Computed values

r²SCAN+rVV10 predicts that KNaSnS₂ in C2/m, no. 12 has an electron mass (along b) of 0.28 m_e, an electron mass (at 14° from c) of 1.4 m_e and an electron mass (at 14° from the normal to the bc plane) of 2.5 m_e.